| Compound | Symmetry | Method | Isochoric specific heat at 298 K [J/(g K)] |
|---|---|---|---|
| Y3Sb5O12 | I-43m | r2SCAN meta-GGA | 0.376 |